Computed values

formula & space group & system & method & remark & result \\
\hline
monoclinic ReOF$_{4}$ (rhenium oxytetrafluoride) & C2/c, monoclinic & (100) facet, top layer half a layer of F, then F, 2 F, Re, OF, Re and OF & r2SCAN+rVV10 & - & site-projected magnetic moment of the outermost Re atoms 0.34 μB \\
rhombohedral PdTi$_{4}$S$_{8}$ & R-3m, rhombohedral & - & r2SCAN & - & mean Bader charge on palladium atoms 0.43 e; mean Bader charge on titanium atoms 1.82 e; mean Bader charge on sulfur atoms -0.97 e \\
orthorhombic Ba$_{3}$Sr$_{5}$Mo$_{8}$O$_{24}$ & P222, orthorhombic & - & r2SCAN+U & - & hole effective mass along [001] 1.1 m_0; m$_{h}$* (∥ b) 1.1 m_0 \\
Pd6PH2 & P2221 & - & r2SCAN with the coupling to phonons & - & Sommerfeld constant from r2SCAN with any spin-orbit coupling correction included 9.44 mJ/(mol K²) \\
marcasite ruthenium diphosphide & - & arsenic substitutional on phosphorus, defect formation energy minimized over growth conditions & r2SCAN with HSE06 band edges & - & defect formation energy E^f for a mid-gap Fermi level 0.10 eV \\
2H-molybdenum disulfide & - & molybdenum 3d5/2 core state & HSE06 & - & E$_{B}$ referred to the valence-band maximum (VBM) 227.57 eV \\
a-Al$_{36.2}$Si$_{3.1}$O$_{60.6}$ & - & - & r2SCAN+rVV10 & a learned potential made the glass & phonon heat capacity C$_{v}$(100 K) in the harmonic approximation 0.213 kJ/(kg K); phonon heat capacity C$_{v}$(150 K) in the harmonic approximation 0.387 kJ/(kg K); phonon heat capacity C$_{v}$(200 K) in the harmonic approximation 0.544 kJ/(kg K); phonon heat capacity C$_{v}$(250 K) in the harmonic approximation 0.675 kJ/(kg K); phonon heat capacity C$_{v}$(300 K) in the harmonic approximation 0.779 kJ/(kg K); phonon heat capacity C$_{v}$(400 K) in the harmonic approximation 0.923 kJ/(kg K) \\
phenakite-type FLiBe & - & - & HSE06 & - & computed E$_{gap}$ 10.1 eV \\
Cd2Hg6S5Se3 & P3m1 & - & HSE06 & - & computed E$_{g}$^dir 0.281 eV \\
rhombohedral ScRu$_{2}$RhGa$_{4}$ & R-3m, rhombohedral & - & r2SCAN & - & bulk resistivity times mean free path along the axis where the product is largest 51.6 ×10⁻¹⁶ Ω m² \\
tetragonal CaLa$_{2}$Cd$_{3}$ & P4/mmm, tetragonal & in the CaLa$_{2}$Zn$_{3}$ lattice & LDA & - & density of states N(E) averaged over approximately E$_{F}$ ± 0.2 eV 0.878 states/eV per atom \\
rhombohedral BaCrFeP$_{2}$O$_{8}$ & R3, rhombohedral & - & r2SCAN & - & crystal density 4.588 g/cc; average nearest-neighbor distance ⟨d$_{NN}$⟩ 1.723 angstrom; lattice parameter a 4.815 angstrom; unit-cell edge length c 23.53 angstrom; mean bond length between the Cr site and its 6 nearest neighbours 2.047 angstrom \\
monoclinic Y$_{2}$MgHfO$_{6}$ & P2$_{1}$/c, monoclinic & - & r2SCAN & - & ΔE$_{hull}$ 37 meV per atom; cohesive energy 6.99 eV atom⁻¹; crystal density 6.54 g/cc; ΔH$_{f}$ (incl. SOC) -3.657 eV atom⁻¹ \\
orthorhombic TlFe$_{3}$F$_{9}$ & Amm2, orthorhombic & - & r2SCAN+U & - & a-axis electron effective mass 38 m_0; electron effective mass along the c axis 39 m_0 \\
rhombohedral Sc$_{4}$RuPt$_{2}$ & R-3m, rhombohedral & - & r2SCAN & - & hyperbolic window width 0.00 eV; average imaginary part of the interband relative permittivity (800–2500 nm) 23 \\
trigonal CdZn$_{4}$S$_{5}$ & P3m1, trigonal & - & r2SCAN & - & phonon free energy at 50 K 37 meV per atom; phonon free energy at 100 K 33 meV per atom; phonon free energy at 200 K 16 meV per atom; phonon free energy at 298 K -11 meV per atom; phonon free energy at 600 K -137 meV per atom; phonon free energy at 1000 K -363 meV per atom \\
monoclinic Ba$_{2}$RhGe & P2$_{1}$/m, monoclinic & - & r2SCAN & - & G 8 GPa; Young modulus 22 GPa \\
tetragonal Mg$_{5}$AgZn$_{2}$ & I4/mcm, tetragonal & - & r2SCAN & - & mean Bader charge on magnesium atoms 1.42 e; mean Bader charge on silver atoms -2.96 e; mean Bader charge on zinc atoms -2.07 e \\
ScCuPb & F-43m & on the lattice of ScAuPb & PET-MAD-S 1.6 (machine-learned potential) & - & lowest optical phonon frequency at Γ (imaginary shown as negative) 123.3 cm-1 \\
BaPd5P3 & Cmcm & - & r2SCAN & - & n(Ba 5p) per atom summed over filled states 6.0; centre of gravity of the occupied Ba 5p states with respect to the Fermi energy -13.63 eV; n(Pd 4d) per atom summed over filled states 9.2; centre of gravity of the occupied Pd 4d states with respect to the Fermi energy -3.60 eV; n(P 3p) per atom summed over filled states 3.7; centre of gravity of the occupied P 3p states with respect to the Fermi energy -4.34 eV \\
La5Ir2AgIn2 & P4/mbm & - & r2SCAN & - & unscreened plasma energy of the conduction electrons 2.42 eV; unscreened plasma energy (minimum over polarisation directions) 1.74 eV; lowest plasmon excitation energy 11.70 eV; plasmonic figure of merit −ε′/ε″ at 633 nm 0.15; total solar absorptance of an opaque surface 42 %; visible light transmission (VLT) through a 10 nm film 29 % \\
triclinic Ga$_{3}$BPAs$_{2}$Sb & P1, triclinic & - & vdW-DF-C09 & - & conduction-band effective mass 0.18 m_0 \\
monoclinic RaLa$_{2}$Br$_{8}$ & C2/m, monoclinic & - & r2SCAN+rVV10 & - & computed E$_{gap}$ 3.6 eV \\
orthorhombic Al$_{2}$NP & Pmc2$_{1}$, orthorhombic & -1% biaxial strain parallel to (010) & HSE06 & - & computed E$_{gap}$ 1.3 eV \\